LaAu2 [P6/mmm] | r2SCAN | unscreened plasma energy of free electrons: 4.97 eV | least unscreened plasma energy over polarisations: 4.25 eV | lowest plasmon: 2.97 eV | width of clear window above plasmon: 0.00 eV | plasmonic quality −ε1/ε2 at 633 nm: 1.1 | sunlight absorbed by an opaque piece: 38 %
NiGa2Al6 [P-62m] | r2SCAN | unscreened plasma energy of free electrons: 6.63 eV | least unscreened plasma energy over polarisations: 5.32 eV | lowest plasmon: 15.97 eV | plasmonic quality −ε1/ε2 at 633 nm: 0.41 | sunlight absorbed by an opaque piece: 27 % | daylight through a 10 nm film: 8 %
Ti2CuB2 [Cmmm] | r2SCAN | unscreened plasma energy of free electrons: 3.93 eV | least unscreened plasma energy over polarisations: 3.22 eV | lowest plasmon: 7.82 eV | sunlight absorbed by an opaque piece: 48 % | daylight through a 10 nm film: 26 % | width of hyperbolic range: 0.00 eV
Sc6Sn2C [Fm-3m] | r2SCAN | unscreened plasma energy of free electrons: 2.53 eV | lowest plasmon: 14.29 eV | sunlight absorbed by an opaque piece: 56 % | daylight through a 10 nm film: 32 % | mean interband ε2 from 800 to 2500 nm: 19
SeBr2Cl3F6 [C2/m] | r2SCAN+rVV10 | unscreened plasma energy of free electrons: 2.98 eV | least unscreened plasma energy over polarisations: 0.02 eV | lowest plasmon: 1.11 eV | interband onset: 1.11 eV | width of clear window above plasmon: 0.01 eV | plasmonic quality −ε1/ε2 at 633 nm: 0.76
YSc4S4 [C2/m] | r2SCAN | unscreened plasma energy of free electrons: 3.04 eV | least unscreened plasma energy over polarisations: 2.60 eV | lowest plasmon: 18.35 eV | plasmonic quality −ε1/ε2 at 633 nm: 0.97 | sunlight absorbed by an opaque piece: 37 % | daylight through a 10 nm film: 45 %
NiIrCuSn [F-43m] | r2SCAN | unscreened plasma energy of free electrons: 5.72 eV | lowest plasmon: 13.93 eV | plasmonic quality −ε1/ε2 at 633 nm: 0.13 | sunlight absorbed by an opaque piece: 40 % | daylight through a 10 nm film: 31 % | mean interband ε2 from 800 to 2500 nm: 24
LaScSe2 [R3m] | r2SCAN | unscreened plasma energy of free electrons: 2.13 eV | least unscreened plasma energy over polarisations: 1.68 eV | lowest plasmon: 10.26 eV | plasmonic quality −ε1/ε2 at 633 nm: 0.35 | sunlight absorbed by an opaque piece: 53 % | daylight through a 10 nm film: 72 %
Y7In3C2 [Cmmm] | r2SCAN | unscreened plasma energy of free electrons: 1.59 eV | least unscreened plasma energy over polarisations: 1.49 eV | lowest plasmon: 13.15 eV | sunlight absorbed by an opaque piece: 52 % | daylight through a 10 nm film: 23 % | width of hyperbolic range: 0.00 eV
Au2ZnSn [Pmmn] | r2SCAN | unscreened plasma energy of free electrons: 6.90 eV | least unscreened plasma energy over polarisations: 6.19 eV | lowest plasmon: 11.71 eV | plasmonic quality −ε1/ε2 at 633 nm: 0.32 | sunlight absorbed by an opaque piece: 27 % | daylight through a 10 nm film: 18 %
Ir2PtZn6 [P6/mmm] | r2SCAN | unscreened plasma energy of free electrons: 5.65 eV | least unscreened plasma energy over polarisations: 5.21 eV | lowest plasmon: 14.84 eV | plasmonic quality −ε1/ε2 at 633 nm: 0.54 | sunlight absorbed by an opaque piece: 39 % | daylight through a 10 nm film: 39 %
SrZnGa [C2/m] | r2SCAN | unscreened plasma energy of free electrons: 3.82 eV | least unscreened plasma energy over polarisations: 2.90 eV | lowest plasmon: 11.58 eV | sunlight absorbed by an opaque piece: 44 % | daylight through a 10 nm film: 21 % | width of hyperbolic range: 0.00 eV
Nb3VRu4 [P4/mmm] | r2SCAN | unscreened plasma energy of free electrons: 5.09 eV | least unscreened plasma energy over polarisations: 3.49 eV | lowest plasmon: 10.49 eV | sunlight absorbed by an opaque piece: 36 % | daylight through a 10 nm film: 12 % | width of hyperbolic range: 0.00 eV
Ba2Pt5Si4 [C2/m] | r2SCAN | unscreened plasma energy of free electrons: 3.21 eV | least unscreened plasma energy over polarisations: 3.13 eV | lowest plasmon: 12.68 eV | sunlight absorbed by an opaque piece: 52 % | daylight through a 10 nm film: 35 % | width of hyperbolic range: 0.00 eV
Ba2Pt4ZnAs3 [P-4m2] | r2SCAN | unscreened plasma energy of free electrons: 3.99 eV | least unscreened plasma energy over polarisations: 3.15 eV | lowest plasmon: 12.70 eV | sunlight absorbed by an opaque piece: 48 % | daylight through a 10 nm film: 33 % | width of hyperbolic range: 0.00 eV
La2CoRuSi2 [P-4m2] | r2SCAN | unscreened plasma energy of free electrons: 2.48 eV | least unscreened plasma energy over polarisations: 2.42 eV | lowest plasmon: 14.71 eV | sunlight absorbed by an opaque piece: 49 % | daylight through a 10 nm film: 26 % | width of hyperbolic range: 0.00 eV
MgRh2Ir [Cmmm] | r2SCAN | unscreened plasma energy of free electrons: 6.78 eV | least unscreened plasma energy over polarisations: 5.91 eV | lowest plasmon: 12.94 eV | plasmonic quality −ε1/ε2 at 633 nm: 0.95 | sunlight absorbed by an opaque piece: 24 % | daylight through a 10 nm film: 19 %
Sr6RhPt [P-31c] | r2SCAN | unscreened plasma energy of free electrons: 2.01 eV | least unscreened plasma energy over polarisations: 1.91 eV | lowest plasmon: 5.43 eV | plasmonic quality −ε1/ε2 at 633 nm: 0.63 | sunlight absorbed by an opaque piece: 43 % | daylight through a 10 nm film: 51 %
La3Cu2S6 [I4/mmm] | r2SCAN | unscreened plasma energy of free electrons: 2.75 eV | least unscreened plasma energy over polarisations: 0.13 eV | lowest plasmon: 1.14 eV | interband onset: 1.89 eV | width of clear window above plasmon: 0.76 eV | sunlight absorbed by an opaque piece: 71 %
Ti5ZnIn4 [P4/mmm] | r2SCAN | unscreened plasma energy of free electrons: 3.50 eV | least unscreened plasma energy over polarisations: 1.63 eV | lowest plasmon: 13.99 eV | sunlight absorbed by an opaque piece: 47 % | daylight through a 10 nm film: 26 % | width of hyperbolic range: 0.00 eV
Ca2Pd3CuSi4 [P-4m2] | r2SCAN | unscreened plasma energy of free electrons: 5.48 eV | least unscreened plasma energy over polarisations: 4.41 eV | lowest plasmon: 15.09 eV | plasmonic quality −ε1/ε2 at 633 nm: 1.0 | sunlight absorbed by an opaque piece: 31 % | daylight through a 10 nm film: 40 %
Hf2NbCo [P4/mmm] | r2SCAN | unscreened plasma energy of free electrons: 4.67 eV | least unscreened plasma energy over polarisations: 3.23 eV | lowest plasmon: 18.67 eV | plasmonic quality −ε1/ε2 at 633 nm: 0.16 | sunlight absorbed by an opaque piece: 39 % | daylight through a 10 nm film: 23 %
Hf3Ni12Sn [P4/mmm] | r2SCAN | unscreened plasma energy of free electrons: 2.11 eV | least unscreened plasma energy over polarisations: 1.48 eV | lowest plasmon: 15.73 eV | sunlight absorbed by an opaque piece: 40 % | daylight through a 10 nm film: 14 % | width of hyperbolic range: 0.00 eV
Zr5PtZn4 [P4/mmm] | r2SCAN | unscreened plasma energy of free electrons: 2.89 eV | least unscreened plasma energy over polarisations: 1.99 eV | lowest plasmon: 15.10 eV | sunlight absorbed by an opaque piece: 43 % | daylight through a 10 nm film: 20 % | width of hyperbolic range: 0.00 eV
Hf2IrAu3 [P4mm] | r2SCAN | unscreened plasma energy of free electrons: 3.57 eV | least unscreened plasma energy over polarisations: 2.31 eV | lowest plasmon: 12.27 eV | sunlight absorbed by an opaque piece: 53 % | daylight through a 10 nm film: 25 % | width of hyperbolic range: 0.00 eV
ScRhIrIn [F-43m] | r2SCAN | unscreened plasma energy of free electrons: 3.06 eV | lowest plasmon: 13.51 eV | plasmonic quality −ε1/ε2 at 633 nm: 0.19 | sunlight absorbed by an opaque piece: 44 % | daylight through a 10 nm film: 31 % | mean interband ε2 from 800 to 2500 nm: 45
CaLaAl2 [Amm2] | r2SCAN | unscreened plasma energy of free electrons: 2.43 eV | least unscreened plasma energy over polarisations: 2.00 eV | lowest plasmon: 11.49 eV | plasmonic quality −ε1/ε2 at 633 nm: 0.04 | sunlight absorbed by an opaque piece: 46 % | daylight through a 10 nm film: 27 %
ScNi2Ga2 [I4/mmm] | r2SCAN | unscreened plasma energy of free electrons: 4.52 eV | least unscreened plasma energy over polarisations: 3.61 eV | lowest plasmon: 14.60 eV | plasmonic quality −ε1/ε2 at 633 nm: 0.34 | sunlight absorbed by an opaque piece: 39 % | daylight through a 10 nm film: 38 %
TaRh8 [I4/mmm] | r2SCAN | unscreened plasma energy of free electrons: 5.13 eV | least unscreened plasma energy over polarisations: 4.92 eV | lowest plasmon: 9.87 eV | plasmonic quality −ε1/ε2 at 633 nm: 0.71 | sunlight absorbed by an opaque piece: 25 % | daylight through a 10 nm film: 15 %
RhPdZn2 [P4/mmm] | r2SCAN | unscreened plasma energy of free electrons: 5.57 eV | least unscreened plasma energy over polarisations: 5.32 eV | lowest plasmon: 18.41 eV | plasmonic quality −ε1/ε2 at 633 nm: 0.23 | sunlight absorbed by an opaque piece: 41 % | daylight through a 10 nm film: 27 %
ZrFe5B2 [Immm] | r2SCAN | unscreened plasma energy of free electrons: 3.62 eV | least unscreened plasma energy over polarisations: 3.40 eV | lowest plasmon: 19.13 eV | plasmonic quality −ε1/ε2 at 633 nm: 0.10 | sunlight absorbed by an opaque piece: 39 % | daylight through a 10 nm film: 20 %
Ti2Ir9Zn [P4/mmm] | r2SCAN | unscreened plasma energy of free electrons: 5.20 eV | least unscreened plasma energy over polarisations: 4.54 eV | sunlight absorbed by an opaque piece: 33 % | daylight through a 10 nm film: 10 % | width of hyperbolic range: 0.00 eV | mean interband ε2 from 800 to 2500 nm: 54